Q: What does r2SCAN give for MgNi6Si4 [P-6m2] (remark: metallic, and in good metals electrons carry most of the heat)?
A: The bulk/shear modulus ratio is 3.24, the speed of sound (longitudinal) is 6.44 km/s, the shear-wave speed c_s is 3.01 km/s, the v_m is 3.39 km/s, the Debye temperature (Θ_D) is 441 K and the minimum phonon thermal conductivity is 1.3 W m-1 K-1.

Task: estimate the r2SCAN result for ordered Sn0.1Ge0.3Si0.6 [Imm2].
Answer: atomic volume 22.1 A^3/atom

Task: estimate the r2SCAN result for Li2Ca4Si4O13 [P-1].
Answer: elastic stiffness constant C11 162 GPa, elastic stiffness constant C12 59.0 GPa, elastic stiffness constant C13 41.1 GPa, elastic stiffness constant C22 147 GPa, elastic stiffness constant C23 48.3 GPa and elastic stiffness constant C33 172 GPa

Q: What does r²SCAN + spin-orbit coupling give for ZrTaFe2 [P4/mmm]?
A: The Fe orbital moment for magnetization along the b axis is 0.033 Bohr magnetons.

Q: What does r2SCAN give for Sc4Co2NiIr [R-3m]?
A: The net magnetic moment μ is 0.18 μ_B/atom.

Q: What does r²SCAN+rVV10 give for antimony trifluoride (SbF3) [P4/nmm]?
A: The heat of formation is -2.42 eV/atom.
When SbF3 (orthorhombic, Ama2) is measured, the formation enthalpy is -915.5 kJ/mol (298 K).

Q: What does r2SCAN give for Ra2InO3Cl [P4/nmm]?
A: The heat of formation is -2.48 eV/atom.

Q: What does r²SCAN+rVV10 give for C4H8N2O3 [P2_1/c]?
A: The valence-band separation E_v1 − E_v2 is 0.00 eV.

Task: estimate the r2SCAN result for Na2CdPtO4 [P2/m].
Answer: CBM effective mass 0.88 mₑ

Task: estimate the r²SCAN with HSE06 band edges result for interstitial H in GaAlP2 [P-4m2] (in the growth that favours it most).
Answer: formation energy (E_F = E_g/2) 2.20 eV

Task: estimate the r²SCAN+SOC result for Au3Cu2 [R-3m] (on the lattice of Pd3Cu2).
Answer: electronic density of states near the Fermi level (within about 0.2 eV) 0.277 states/eV per atom

Q: What does r2SCAN give for NbFe4B2 [Cmmm]?
A: The atomic volume is 10.6 A^3/atom.

Task: estimate the r2SCAN result for RbLu(SO4)2 [P2/c].
Answer: CBM effective mass 0.52 mₑ

Q: What does r2SCAN give for SrMg3Pd2 [P6/mmm]?
A: The Sr 4d partial density of states at the Fermi level per eV per Sr atom is 0.77 and the Pd 4d partial density of states at the Fermi level per eV per Pd atom is 0.15.

Task: estimate the r²SCAN+rVV10 result for Li2NbBr6 [R-3].
Answer: density of states effective mass for electrons 2.1 mₑ, conduction band effective density of states N_c at 300 K 7.6e+19 per cm³, ΔE to next CB (same spin) 0.10 eV, E_CBM(opposite spin) − E_CBM 0.49 eV, hole effective mass 3.6 mₑ and DOS effective mass m*_DOS (holes) 3.5 mₑ

Task: estimate the PBEsol+DMFT result for Fe2AgIn3 [P4/mmm].
Answer: largest screened d-shell local moment in the paramagnetic phase 1.578 Bohr magnetons, max. d-shell μ_inst 2.176 Bohr magnetons and quasiparticle mass renormalization 3.346

Task: estimate the r²SCAN+rVV10 result for LaYSe3 (001) [Pnma] (terminated by Y over Se).
Answer: vertical relaxation of surface yttrium (negative towards the centre of the slab) -0.47 Å

Q: What does r2SCAN give for ZrTa3C4 [Pm-3m]?
A: The calculated band gap E_g is 0.00 eV.

Q: What does r2SCAN give for SnNb(PO4)2 [C2/m]?
A: The rigidity modulus is 35.9 GPa, the Young modulus is 91.9 GPa, the lateral contraction ratio ν is 0.28, the D_calc is 4.06 g/cm3, the inverse volume compressibility is 58.5 GPa and the universal anisotropy index (5G_V/G_R + K_V/K_R − 6) is 1.3.

Q: What does r²SCAN+rVV10 give for the GaP (100)/Cu3NbS4 (100) interface, lattice match 2?
A: The smallest cross-interface atomic separation is 2.22 Å.

Task: estimate the band alignment in G0W0 (on r²SCAN's bands) result for the (20-1) surface of BiSc3S6 [P21/m] (remark: about 0.8 eV less on a face of like energy).
Answer: G0W0 electron injection barrier from Si at the most stable facet 0.85 eV

Q: What does r2SCAN give for neutral V_Ni in NiPt8 [I4/mmm] (Ni-rich)?
A: The energy of formation with atoms fixed at their unrelaxed positions is 1.10 eV.

Task: estimate the r2SCAN result for wurtzite-stannite Cu2CdSiSe4 (120) (terminated by CuSe over CdSe and Se).
Answer: specific surface energy 0.24 J m⁻²

Task: estimate the r²SCAN with HSE06 band edges result for Be on B's site in Li2B6O9F2 [Cc] (site 4a at 0.04 0.37 0.6) (remark: further charges may be stable).
Answer: (0/−1) CTL above the VBM 3.09 eV and (0/−1) CTL below the CBM 5.03 eV